La2CuAu (P21/m, monoclinic) by r2SCAN => states at Fermi level with spin-orbit coupling 0.65 per eV per atom
Hf2Al3Ge2 (C2/m, monoclinic) by r2SCAN => states at Fermi level with spin-orbit coupling 0.38 per eV per atom
Sb2Se (C2/m, monoclinic) by r2SCAN+rVV10 => states at Fermi level with spin-orbit coupling 0.32 per eV per atom
Ba3Pt4Sb4 (Immm) by r2SCAN+rVV10 => states at Fermi level with spin-orbit coupling 0.36 per eV per atom
Sb2SiTe4 (R-3m, rhombohedral) by r2SCAN+rVV10 => states at Fermi level with spin-orbit coupling 0.003 per eV per atom
ZrRhCuSn (F-43m, cubic) by r2SCAN => states at Fermi level with spin-orbit coupling 0.20 per eV per atom
Ba3Sr2Ir (C2/c) by r2SCAN+rVV10 => states at Fermi level with spin-orbit coupling 0.90 per eV per atom
Tl2UOs3O12 (R-3m) by r2SCAN => states at Fermi level with spin-orbit coupling 0.29 per eV per atom